Calculated properties

Task: estimate the r²SCAN result for CaLaSn (P4/nmm).
Answer: resistivity times mean free path along worst axis 69.3 ×10⁻¹⁶ Ω m² and spin polarisation of current 83 %

Q: What does r²SCAN give for CaAl3 (Pmmn)?
A: The resistivity times mean free path along worst axis is 39.8 ×10⁻¹⁶ Ω m².